Simulation summary

r²SCAN predicts that Rb6NaYZr2As6 (space group Ibam) has a theoretical E_P at the smallest direct gap of 0.07 eV. r²SCAN gives ZnBeTe2 (space group I-42d) a theoretical E_P at the smallest direct gap of 0.00 eV.